| Crystal | Space group | Functional | Result |
|---|---|---|---|
| Al$_{3}$Rh$_{2}$Ru | P4/mmm | PBEsol | unit cell volume (6 atoms) 79.37 Å³ |
| frohbergite (iron ditelluride) | - | r²SCAN+rVV10 | cell volume V (6 atoms) 125.4 Å³ |
| Sc$_{2}$SSe$_{2}$ | Immm | SCAN | cell volume V (Z = 2) 231.7 Å³ |
| LiAgO2 | C2/m | PBEsol+D3 | unit-cell volume (8 atoms) 84.02 Å³ |
| SrSc$_{2}$O$_{4}$ (strontium scandate) | Pnma | MACE-MPA-0 (machine-learned potential) | cell volume 358.2 Å³; number of formula units Z 4; volume per atom 12.79 Å³ |
| MgCo6Ga6 | P6/mmm | PBEsol | unit cell volume (13 atoms) 166.2 Å³; volume per atom 12.79 Å³ |
| Ba$_{2}$YNbO$_{6}$ (BYNO) | C2/m | r2SCAN | volume of the conventional unit cell 302.0 Å³; number of formula units Z 2 |
| AlTa | R$\bar{3}$m | LDA | unit cell volume (hexagonal axes) 98.92 Å³; number of atoms in the cell 6 |
| AlGaO$_{3}$ | Cm | MACE-MPA-0 (machine-learned potential) | unit cell volume 205.6 Å³; number of atoms in the cell 20; volume per atom 10.28 Å³ |
| Zr$_{2}$LaCaO$_{6}$ | R32 | PBEsol | cell volume (hexagonal axes) 402.4 Å³; number of formula units Z 3 |
| Pt3Ni3Zn2 | Pmmm | HSE06 | unit cell volume (Z = 1) 107.7 Å³ |
| Ba$_{3}$WO$_{6}$ (tribarium tungstate) | Fm$\bar{3}$m | PET-MAD-S 1.6 (machine-learned potential) | cell volume (Z = 4) 693.1 Å³ |